{"formula": "LiSbOS", "sg": "Pca21", "xc": "r²SCAN+rVV10", "electrons per atom (filled shells, S 3p)": 4.7, "band centre from the valence band top (filled shells, S 3p) [eV]": -2.40}
{"formula": "orthorhombic (NH4)2VOF4(110) surface", "sg": "Pna2_1", "case": "top layer H (out of NH2O), then NHO (out of NH2O) and HF, from the bulk band edges", "xc": "r²SCAN+U+rVV10", "surface ionization energy [eV]": 5.1}
{"formula": "orthorhombic Gd2Nb3Ge4", "sg": "Pnma", "xc": "DFT-r2SCAN", "energy of formation [eV per atom]": -0.8}
{"formula": "fluorite-type cobalt fluoride", "xc": "r²SCAN+U and HSE06", "highest polar longitudinal frequency [cm-1]": 458}